Computed values

crystal, space group, method, result
MgIn₃, Pm-3m, PBE, unit-cell volume 100.2 Å³; number of atoms in the cell 4; volume per atom 25.05 Å³
rock-salt HfN, Fm-3m, PBE, unit-cell volume 92.54 Å³; number of atoms in the cell 8
W₂Mo, I4/mmm, EAM (force field), unit-cell volume (6 atoms) 95.33 Å³
Sr₂OsRhO₆, R-3, OFR2, unit-cell volume (hexagonal axes) 366.6 Å³; number of atoms in the cell 30
Ag₂MgGeS₄, I-42m, r²SCAN, unit-cell volume 358.2 Å³; number of formula units Z 2
diamond cubic Si, Fd-3m, MACE-MPA-0 (machine-learned potential), unit-cell volume (8 atoms) 163.4 Å³
YIrGe₂, Cmcm, MACE-MPA-0 (machine-learned potential), unit-cell volume 317.0 Å³; number of formula units Z 4
CdPb₃Te₄, Pmm2, r²SCAN, unit-cell volume 271.0 Å³; number of atoms in the cell 8
TiVN₂, P4/mmm, SevenNet-l3i5 (machine-learned potential), unit-cell volume 37.11 Å³; number of atoms in the cell 4; volume per atom 9.279 Å³
LaHgBi, P4/nmm, optB86b-vdW, unit-cell volume 185.5 Å³; number of formula units Z 2
ordered Sn₂Te₂Se₀.₅S₀.₅, P2/m, LDA, unit-cell volume (10 atoms) 275.3 Å³
Fe₅F₁₈, P-31m, r²SCAN+U, unit-cell volume 371.9 Å³; number of atoms in the cell 23
TiHfCAs, P4/mmm, r²SCAN, unit-cell volume (Z = 1) 61.45 Å³
CoNi₂Te₂, Ibam, r²SCAN, unit-cell volume 323.8 Å³; number of atoms in the cell 20
In₄N₂PAs, Pmm2, PBEsol, unit-cell volume (8 atoms) 164.3 Å³
TaNiGe, P4/nmm, MACE-MPA-0 (machine-learned potential), unit-cell volume 87.92 Å³; number of formula units Z 2; volume per atom 14.65 Å³